Computed values

According to DFT (r2SCAN), La5Zn2Ge (I4/mcm, tetragonal) has a μ_0M of 0.032 T and a spin polarization ratio at the Fermi level of -32 %.
According to DFT (r2SCAN), MAX-phase Sc2GaC has a real relative permittivity (n² − k²) at 633 nm of -1.4 and an imaginary part of the dielectric function at 633 nm of 13.
According to r2SCAN with HSE06 band edges, Re3B in contact with 6H-SiC (0001) (remark: this method failed its lab check) has an n-SBH of 0.81 eV and a p-SBH of 2.10 eV.
At the DFT (r2SCAN) level, ZrRuC (P-62m, hexagonal) shows an optical reflectivity R at 450 nm of 50 %, an optical reflectivity R at 550 nm of 52 %, an optical reflectivity R at 633 nm of 49 % and an optical reflectivity R at 650 nm of 49 %.
At the DFT (r2SCAN) level, MgAl2O4 (R3m, rhombohedral) shows a formation energy relative to the convex hull of 48 meV/atom, an E_coh of 6.10 eV atom⁻¹ and a mass density of 3.60 g cm⁻³. Experimentally, MgAl2O4 (Fd-3m) has a cohesive energy of 6.101 eV per atom. Experimentally, MgAl2O4 (spinel, Fd-3m) has a density of 3.55 g/cm³.
At the DFT (r2SCAN) level, SrCu4Ge2 (Cmmm, orthorhombic) shows an EFG V_zz (Sr) of 0.40 ×10²¹ V/m², a η_Q(Sr) of 0.80, a magnitude of C_Q(Sr) of 2.96 MHz, a maximum strontium nuclear quadrupole resonance (NQR) frequency of 0.467 MHz, an EFG V_zz (Ge) of 10.2 ×10²¹ V/m² and a η_Q(Ge) of 0.04.
At the DFT (r2SCAN) level, BaAgP3O9 (P212121) shows a maximum thickness-shear electromechanical coupling coefficient k² of 0.3 %, a maximum effective transverse piezoelectric stress constant of a clamped thin film of 0.10 C/m2 and a max. energy harvesting FoM of 0.17 GPa.
According to r2SCAN + SOC, electron carriers in Bi6HfO8(PO4)2 (C2, monoclinic) has a (PF/τ)_max (300 K) of 6.0 ×10¹⁰ W/(m K² s), a (PF/τ)_max (600 K) of 12 ×10¹⁰ W/(m K² s) and a (PF/τ)_max (900 K) of 17 ×10¹⁰ W/(m K² s).